Simulation summary

Formula  Symmetry  Case  Functional  Remark  Result
HfNbCu  P4/nmm, #129  -  r²SCAN  -  net magnetic moment 0.00 μB per atom
CeBr4  C2/m, #12  -  r²SCAN+rVV10  -  volume 33.8 Å³ per atom
Ti3FeO6  Cmc21  -  PBEsol  -  net magnetic moment 0.20 μB per atom
Mg3FeInN4  P63mc  -  r²SCAN  -  density 4.27 g/cm³; energy above competing phases 57 meV/atom; cohesive energy 4.00 eV/atom
TiC(100) contact to Te(10-10)  -  -  r²SCAN+rVV10 with HSE06 band edges  this method failed a lab check: a barrier's change between two metals on one substrate  electron barrier 0.41 eV; hole barrier 0.00 eV
ZrAl8C7  R-3m  dilute Sn solute  r²SCAN  it replaces Al  heat of solution at saturation 1.91 eV; change of volume 6.1 Å³ per solute atom
L10 NiPd  -  -  PBEsol  -  volume 12.6 Å³ per atom
Hf2ZrTiN  P4/mmm, #123  -  r²SCAN  -  nearest neighbours (Hf–N) 2.21 Å; nearest neighbours (Zr–N) 2.27 Å; nearest neighbours (Zr–Ti) 3.13 Å
rock-salt LaN  -  -  r²SCAN  -  calculated band gap 0.20 eV
LaPdGa  Pnma, #62  -  r²SCAN  -  mean Bader charge (La) 1.41 e; mean Bader charge (Pd) -1.17 e; mean Bader charge (Ga) -0.24 e
Ca3SeC3  Cmmm, #65  +1.5% uniaxial strain along [010]  HSE06  -  longest distance from Se to its first shell of neighbours 3.003 Å; mean transverse strain -0.180 %
PdSe  P4_2/mbc, #135  fluorine on the selenium site (F_Se), site 8g at 0.4 0.9 0.25  r²SCAN with HSE06 band edges  further charges may be stable  transition level above valence band (+1/0) 0.91 eV; transition level below conduction band (+1/0) 0.01 eV
Na2CdPdF6  P2_1/c, #14  -  r²SCAN  -  electrons per atom (filled shells, Cd 4d) 9.9; band centre from the valence band top (filled shells, Cd 4d) -6.53 eV; electrons per atom (filled shells, Pd 4d) 8.4; band centre from the valence band top (filled shells, Pd 4d) -1.17 eV; electrons per atom (filled shells, F 2p) 5.7; band centre from the valence band top (filled shells, F 2p) -3.62 eV
Ba2Rh5Si4  Fmmm, #69  -  r²SCAN  -  reflectance (450 nm) 36 %; reflectance (550 nm) 47 %; reflectance (633 nm) 49 %; reflectance (650 nm) 50 %
ScIr2Zn  P4/mmm, #123  -  r²SCAN  -  colour CIELAB (L*) 78; colour CIELAB (a*) -1; colour CIELAB (b*) 6; colour CIELAB (C*) 6
MgCm2VO6  C2/m  -  r²SCAN+U  -  energy above hull 11 meV/atom; density 9.53 g/cm³; net moment 1 μB per formula unit; formation energy with spin-orbit coupling -3.195 eV/atom
MgSc2Se3  Immm, #71  -  r²SCAN  -  calculated band gap 0.00 eV
Mn5Pb  Cmmm, #65  -  PET-OMat-S (machine-learned potential)  -  lowest optical phonon at the zone centre (negative if imaginary) 94.00 cm⁻¹
CdZnTeSe  R3m, #160  mobile electrons  HSE06 with spin–orbit coupling  -  Seebeck coefficient at 900 K (doping 1e+18 per cm³) -374 μV/K; Seebeck coefficient at 900 K (doping 1e+19 per cm³) -189 μV/K; Seebeck coefficient at 900 K (doping 1e+20 per cm³) -65 μV/K
CdSiN2  Pna2_1, #33  at 300 K  r²SCAN  -  lattice thermal conductivity within one 100 nm grain (a) 6.9 W/(m K); lattice thermal conductivity within one 100 nm grain (b) 7.7 W/(m K); lattice thermal conductivity within one 100 nm grain (c) 7.8 W/(m K)
BaZrO3(100) covered by MgGeAs2(001)  -  -  r²SCAN+rVV10 with HSE06 band edges  -  valence offset (film less substrate) 3.37 eV; conduction offset (film less substrate) 0.207 eV
Sc2HfS5  Cmcm, #63  -  r²SCAN  -  mean on site force constant (Sc) 136 N/m; mean on site force constant (Hf) 183 N/m; mean on site force constant (S) 125 N/m
Pd2AgAl3  P4/mmm, #123  -  r²SCAN  -  mean Bader charge (Pd) -1.92 e; mean Bader charge (Ag) -1.09 e; mean Bader charge (Al) 1.64 e
Bi3ScS6  R-3, #148  -  r²SCAN  -  density 5.42 g/cm³; energy above competing phases 48 meV/atom; cohesive energy 3.68 eV/atom